Computed values

NpOs2Si2 (I4/mmm, No. 139)
functional: r2SCAN
L* value: 72
color coordinate a*: 0.00
b* value: 1
chroma in the CIE L*a*b* colour space: 2